Calculated properties

compound  space group  method  remark  result
monoclinic CuCo₂FeO₅  C2/m  r²SCAN+U  -  magnetic moment 0.00 μB/formula unit
YNiMnZn  R3m  DFT (LDA)  another spin order may be lower  magnetic moment per formula unit 3.24 μB
trigonal SrFe₂O₆  P3̄1m  DFT (r2SCAN)  not the ground state  magnetic moment 6.00 μB/formula unit
cubic MoAl₂  Fm3̄m  DFT (r2SCAN)  doubtful; another spin order may be lower  magnetic moment per formula unit 1.84 μB
cubic MoNiSi  F4̄3m  DFT (r2SCAN)  another spin order may be lower  net magnetic moment 1.88 μB per formula unit
hexagonal La₂NiTcO₆  P6₃/mmc  r²SCAN+rVV10  -  total spin moment per formula unit 0.00 μB
trigonal Zr₇Se₁₂S₂  P3̄  r²SCAN+rVV10  -  total spin moment 0.00 μB/formula unit
triclinic CuCdHgAs₂O₈  P1  DFT (LDA)  -  net moment 0.00 μB/formula unit